[r2SCAN] tantalum tungsten boride TaW2B4 (space group Immm, No. 71): unit cell volume (14 atoms) = 137.2 Å³
[LDA] Cu2ZnGeTe4 (space group I-4): conventional cell volume = 420.0 Å³, number of formula units Z = 2
[PET-MAD-S 1.6 (machine-learned potential)] AsGa2Sb (space group Cm, No. 8): unit-cell volume = 413.3 Å³, number of formula units Z = 4
[r2SCAN] NbFeGe (space group P4/nmm): unit cell volume (Z = 2) = 89.34 Å³, volume per atom = 14.89 Å³